tetragonal YScCu2 (P4/mmm); DFT-r2SCAN; mean net atomic charge of Y from Bader analysis 1.48 e; mean net atomic charge of Sc from Bader analysis 1.49 e; mean net atomic charge of Cu from Bader analysis -1.49 e
triclinic Cu3OF5 (P-1); DFT-r2SCAN; mean net atomic charge of Cu from Bader analysis 1.46 e; mean net atomic charge of O from Bader analysis -0.93 e; mean net atomic charge of F from Bader analysis -0.69 e
TiPdCuSn (F-43m); DFT-r2SCAN; mean net atomic charge of Ti from Bader analysis 1.39 e; mean net atomic charge of Pd from Bader analysis -1.07 e; mean net atomic charge of Cu from Bader analysis -0.42 e; mean net atomic charge of Sn from Bader analysis 0.10 e
tetragonal Y5ScIn4 (P4/mmm); DFT-r2SCAN; mean net atomic charge of Y from Bader analysis 1.26 e; mean net atomic charge of Sc from Bader analysis -0.30 e; mean net atomic charge of In from Bader analysis -1.50 e
tetragonal Sr2Ca2SbAsO (I4mm); r2SCAN+rVV10; mean net atomic charge of Sr from Bader analysis 1.42 e; mean net atomic charge of Ca from Bader analysis 1.42 e; mean net atomic charge of Sb from Bader analysis -2.06 e; mean net atomic charge of As from Bader analysis -2.08 e; mean net atomic charge of O from Bader analysis -1.54 e
orthorhombic BaCa2Ag (Cmcm); DFT-r2SCAN; mean net atomic charge of Ba from Bader analysis 0.84 e; mean net atomic charge of Ca from Bader analysis 0.76 e; mean net atomic charge of Ag from Bader analysis -2.36 e
Fr2OsBr6 (Fm-3m); r2SCAN+rVV10; mean net atomic charge of Fr from Bader analysis 0.86 e; mean net atomic charge of Os from Bader analysis 1.15 e; mean net atomic charge of Br from Bader analysis -0.48 e
tetragonal Ba2Ag3Zn4Ga (P-4m2); DFT-r2SCAN; mean net atomic charge of Ba from Bader analysis 1.26 e; mean net atomic charge of Ag from Bader analysis -0.61 e; mean net atomic charge of Zn from Bader analysis -0.09 e; mean net atomic charge of Ga from Bader analysis -0.35 e
hexagonal Mg3Ru2RhSn3 (P-62m); DFT-r2SCAN; mean net atomic charge of Mg from Bader analysis 1.57 e; mean net atomic charge of Ru from Bader analysis -1.17 e; mean net atomic charge of Rh from Bader analysis -2.04 e; mean net atomic charge of Sn from Bader analysis -0.11 e
PtAg6Au5 (Immm); DFT-r2SCAN; mean net atomic charge of Pt from Bader analysis -0.34 e; mean net atomic charge of Ag from Bader analysis 0.23 e; mean net atomic charge of Au from Bader analysis -0.20 e
tetragonal MgRh2PdB (P4/mmm); DFT-r2SCAN; mean net atomic charge of Mg from Bader analysis 1.62 e; mean net atomic charge of Rh from Bader analysis -0.57 e; mean net atomic charge of Pd from Bader analysis -0.52 e; mean net atomic charge of B from Bader analysis 0.04 e
orthorhombic Y3RhIr2In2Sn (Amm2); DFT-r2SCAN; mean net atomic charge of Y from Bader analysis 1.70 e; mean net atomic charge of Rh from Bader analysis -1.32 e; mean net atomic charge of Ir from Bader analysis -1.92 e; mean net atomic charge of In from Bader analysis 0.03 e; mean net atomic charge of Sn from Bader analysis 0.00 e
triclinic KNbH2Cl8 (P-1); r2SCAN+rVV10; mean net atomic charge of K from Bader analysis 0.88 e; mean net atomic charge of Nb from Bader analysis 2.47 e; mean net atomic charge of H from Bader analysis 0.36 e; mean net atomic charge of Cl from Bader analysis -0.51 e
CuHg2GaSe4 (I-4); r2SCAN+rVV10; mean net atomic charge of Cu from Bader analysis 0.43 e; mean net atomic charge of Hg from Bader analysis 0.42 e; mean net atomic charge of Ga from Bader analysis 1.06 e; mean net atomic charge of Se from Bader analysis -0.58 e
trigonal Y3SeBr7 (P3m1); r2SCAN+rVV10; mean net atomic charge of Y from Bader analysis 2.05 e; mean net atomic charge of Se from Bader analysis -1.20 e; mean net atomic charge of Br from Bader analysis -0.71 e
triclinic C13H8BrNO3S (P-1); r2SCAN+rVV10; mean net atomic charge of C from Bader analysis 0.05 e; mean net atomic charge of H from Bader analysis 0.11 e; mean net atomic charge of O from Bader analysis -0.73 e; mean net atomic charge of N from Bader analysis 0.35 e; mean net atomic charge of S from Bader analysis 0.32 e; mean net atomic charge of Br from Bader analysis -0.01 e
rhombohedral Ca3Pd8In (R3m); DFT-r2SCAN; mean net atomic charge of Ca from Bader analysis 1.38 e; mean net atomic charge of Pd from Bader analysis -0.57 e; mean net atomic charge of In from Bader analysis 0.42 e
B2 ScRu; DFT-r2SCAN; mean net atomic charge of Sc from Bader analysis 1.48 e; mean net atomic charge of Ru from Bader analysis -1.48 e
orthorhombic Pd8Zn2Se (Immm); DFT-r2SCAN; mean net atomic charge of Pd from Bader analysis -0.13 e; mean net atomic charge of Zn from Bader analysis 0.54 e; mean net atomic charge of Se from Bader analysis -0.07 e
C17H15NO3 (P-1); r2SCAN+rVV10; mean net atomic charge of C from Bader analysis 0.21 e; mean net atomic charge of H from Bader analysis 0.08 e; mean net atomic charge of O from Bader analysis -1.17 e; mean net atomic charge of N from Bader analysis -1.28 e
tetragonal TiMoSn4 (I4/mcm); DFT-r2SCAN; mean net atomic charge of Ti from Bader analysis 1.21 e; mean net atomic charge of Mo from Bader analysis -0.15 e; mean net atomic charge of Sn from Bader analysis -0.26 e
orthorhombic MgInAlS4 (Imma); DFT-r2SCAN; mean net atomic charge of Mg from Bader analysis 1.70 e; mean net atomic charge of In from Bader analysis 1.48 e; mean net atomic charge of Al from Bader analysis 2.34 e; mean net atomic charge of S from Bader analysis -1.38 e
monoclinic Ba3In2Al (P21/c); DFT-r2SCAN; mean net atomic charge of Ba from Bader analysis 1.08 e; mean net atomic charge of In from Bader analysis -1.23 e; mean net atomic charge of Al from Bader analysis -0.77 e
tetragonal NdRhSi3 (I4mm); DFT-r2SCAN; mean net atomic charge of Nd from Bader analysis 1.59 e; mean net atomic charge of Rh from Bader analysis -1.56 e; mean net atomic charge of Si from Bader analysis -0.01 e